First-principles data

When TiKRb2Cl6 (Immm) is calculated with r2SCAN+U+rVV10, the formation energy is -2.13 eV per atom.
When SrC2 (C2/m) is calculated with r²SCAN, the electrons per atom (filled shells, C 2p) is 3.3 and the band centre from the valence band top (filled shells, C 2p) is -1.41 eV.